Computed values

Task: estimate the MS2 result for cubic SrTiO$_3$ (Pm-3m, No. 221).
Answer: volume of the conventional unit cell 60.01 Å³ and number of formula units Z 1